Calculated properties

We ran hybrid DFT (HSE06) on rhombohedral RbHoSe2 in R-3m, rhombohedral (remark: 4f levels left out) and found that its theoretical minimum direct band gap is 3.60 eV.
We ran hybrid DFT (HSE06) on triclinic Hf2SnV5S12 in P-1, triclinic and found that its theoretical minimum direct band gap is 1.09 eV.
When rhombohedral Cd3In2S6 in R3, rhombohedral is calculated with hybrid DFT (HSE06), the theoretical minimum direct band gap is 2.28 eV and the theoretical fundamental gap including spin–orbit effects is 2.28 eV.
When Dy2(CN2)3 in C2/m is calculated with hybrid DFT (HSE06) (remark: 4f levels left out), the theoretical minimum direct band gap is 3.77 eV.